First-principles data

Compound, Space group, System, Method, Result
rutile O2V, "P42/mnm, tetragonal", +2.25% shear strain between [110] and [001], MS2, electronic density of states near the Fermi level (within about 0.2 eV) 0.357 states/eV per atom; spin polarisation in the vicinity of the Fermi level 100 %; max. atomic spin moment ms 1.098 Bohr magnetons
AlPd2SrZn (1 0 0), "I-4m2, tetragonal", 8.3 Å film, DFT-r2SCAN, electronic density of states near the Fermi level (within about 0.2 eV) 0.473 states/eV per atom